According to r2SCAN+rVV10 with HSE06 band edges, interstitial H in Rb5LiO2Te (P4/mmm) has a transition level ε(+/-) measured from the VBM of 1.70 eV and a transition level ε(+/-) measured down from the CBM of 0.26 eV.
According to r2SCAN with HSE06 band edges, a Ga_{Cu} center in Cu2Ga2TeS3 (C2, #5) (remark: further charges may be stable) has a transition level ε(2+/0) measured from the VBM of 1.00 eV and a transition level ε(2+/0) measured down from the CBM of 0.77 eV.
At the r2SCAN with HSE06 band edges level, N on O's site in Nb2O2(SO4)3 (Pna21) (site 4a at 0.21 0.47 0.04) (remark: further charges may be stable) shows a transition level ε(3+/2+) measured from the VBM of 0.25 eV, a transition level ε(3+/2+) measured down from the CBM of 4.50 eV, a transition level ε(2+/0) measured from the VBM of 1.82 eV, a transition level ε(2+/0) measured down from the CBM of 2.93 eV, a transition level ε(0/-) measured from the VBM of 2.33 eV and a transition level ε(0/-) measured down from the CBM of 2.42 eV.
At the HSE06 level, an Al_{Zr} center in HfZr3O8 (P1, #1) (1a (0.53, 1.0, 0.5)) shows a transition level ε(+/-) measured from the VBM of 1.38 eV and a transition level ε(+/-) measured down from the CBM of 4.18 eV.
According to r2SCAN with HSE06 band edges, a N_{O} center in Y2ZnO4 (C2/m, #12) (Wyckoff position 4i (0.25, 0, 0.37)) has a transition level ε(0/-) measured from the VBM of 1.73 eV and a transition level ε(0/-) measured down from the CBM of 2.90 eV.
At the r2SCAN with HSE06 band edges level, an Al_{Mg} center in MgSiP2 (magnesium silicon phosphide) (Pna21, #33) shows a transition level ε(+/0) measured from the VBM of 2.27 eV and a transition level ε(+/0) measured down from the CBM of 0.27 eV.
At the r2SCAN with HSE06 band edges level, a Vac_{P} center in SrP3 (C2/m, #12) (Wyckoff position 4i (0.33, 0, 0.34)) (remark: further charges may be stable) shows a transition level ε(+/0) measured from the VBM of 0.94 eV and a transition level ε(+/0) measured down from the CBM of 0.03 eV.
At the r2SCAN with HSE06 band edges level, a Mg_{Cu} center in Cu2InAlS4 (I-4, #82) (2c lattice site at (0, 0.5, 0.25) in reduced coordinates) shows a transition level ε(+/0) measured from the VBM of 2.03 eV and a transition level ε(+/0) measured down from the CBM of 0.03 eV.
At the r2SCAN with HSE06 band edges level, Li on Zn's site in Ca2CuZn2P3 (P63/mmc) (remark: Its formation energy is below zero at every Fermi level, so either the crystal takes up this defect in bulk, or a competing phase that would limit it isn't listed) shows a transition level ε(0/-) measured from the VBM of 0.02 eV and a transition level ε(0/-) measured down from the CBM of 0.87 eV.
According to HSE06, a Br_{Te} center in ZrGeTe4 (Cmc21, #36) (4a (0, 0.22, 0.42)) (remark: further charges may be stable) has a transition level ε(+/0) measured from the VBM of 0.72 eV and a transition level ε(+/0) measured down from the CBM of 0.02 eV.
At the r²SCAN level, a N_{i} center in amorphous Ta2O5 (site-averaged) (remark: the same calculation in HSE06 failed its lab check; a learned potential made the glass) shows a transition level ε(0/3-) measured from the VBM of 2.12 eV and a transition level ε(+/3-) measured from the VBM of 2.00 eV.
At the HSE06 level, F_{O}–Mg_{Zr} in monoclinic zirconium oxide (P21/c, #14) (remark: the host may rearrange around F_O–Mg_Zr(+1)) shows a transition level ε(+/-) measured from the VBM of 1.14 eV and a transition level ε(+/-) measured down from the CBM of 4.07 eV.
At the r2SCAN with HSE06 band edges level, a F_{S} center in pyrite-type ruthenium disulphide (Pa-3, #205) shows a transition level ε(+/0) measured from the VBM of 1.20 eV and a transition level ε(+/0) measured down from the CBM of 0.54 eV.
According to HSE06, a Sn_{Sb} center in Ba5Sb4 (Cmce, #64) (crystallographic site 8f, atomic coordinates (0, 0.11, 0.61)) (remark: further charges may be stable) has a transition level ε(0/-) measured from the VBM of 0.11 eV and a transition level ε(0/-) measured down from the CBM of 0.62 eV.
At the DD-RSH-CAM level, a F_{Te} center in Cd2TeSe (I-42d, #122) shows a transition level ε(+/-) measured from the VBM of 1.74 eV and a transition level ε(+/-) measured down from the CBM of 0.14 eV.
At the HSE06 level, N on O's site in HfAs2O7 (P21/c) (site 4e at 0.46 0.07 0.36) (remark: further charges may be stable) shows a transition level ε(0/-) measured from the VBM of 3.09 eV and a transition level ε(0/-) measured down from the CBM of 3.16 eV.
According to r2SCAN+rVV10 with HSE06 band edges, interstitial Rb in RbCdCl3 (Pnma) (remark: further charges may be stable) has a transition level ε(+/0) measured from the VBM of 4.05 eV and a transition level ε(+/0) measured down from the CBM of 1.07 eV.
According to HSE06, Cd on Ag's site in CsAg5Te3 (P42/mnm) (site 4g at 0.18 0.82 0) has a transition level ε(+/0) measured from the VBM of 0.51 eV and a transition level ε(+/0) measured down from the CBM of 0.01 eV.
At the DD-RSH-CAM level, a H_{i} center in Ga2Si2O7 (P21/c, #14) shows a transition level ε(+/-) measured from the VBM of 6.37 eV and a transition level ε(+/-) measured down from the CBM of 1.66 eV.
At the r2SCAN+rVV10 with HSE06 band edges level, a N_{Te} center in SrCa3Te4 (Cmmm, #65) (Wyckoff position 4i (0, 0.25, 0)) shows a transition level ε(+/0) measured from the VBM of 0.30 eV, a transition level ε(+/0) measured down from the CBM of 2.02 eV, a transition level ε(0/-) measured from the VBM of 0.46 eV and a transition level ε(0/-) measured down from the CBM of 1.85 eV.
At the r2SCAN with HSE06 band edges level, an O_{F} center in ZnAu2F8 (P21/c, #14) (atomic position 4e: 0.07, 0.1, 0.19) shows a transition level ε(0/-) measured from the VBM of 3.16 eV and a transition level ε(0/-) measured down from the CBM of 0.76 eV.
At the r2SCAN+rVV10 with HSE06 band edges level, a Hf_{Dy} center in Na3DyCl6 (P21/c, #14) (remark: further charges may be stable; 4f levels left out) shows a transition level ε(+/0) measured from the VBM of 4.89 eV, a transition level ε(+/0) measured down from the CBM of 1.88 eV, a transition level ε(0/-) measured from the VBM of 6.06 eV and a transition level ε(0/-) measured down from the CBM of 0.70 eV.
At the DD-RSH-CAM level, a H_{i} center in GaAl3As4 (P-43m, #215) shows a transition level ε(+/-) measured from the VBM of 1.21 eV and a transition level ε(+/-) measured down from the CBM of 0.90 eV.
According to HSE06, N on O's site in K3VO3S (P21/m) (site 2e at 0.69 0.25 0.52) has a transition level ε(0/-) measured from the VBM of 1.76 eV and a transition level ε(0/-) measured down from the CBM of 2.58 eV.